Computed values

ErCoO3 in Pnma
functional: r²SCAN+U
field gradient Vzz (Co): -1.74 ×10²¹ V/m²
field gradient's asymmetry (Co): 0.96
quadrupole coupling size (Co): 17.6 MHz
highest NQR line (Co): 3.40 MHz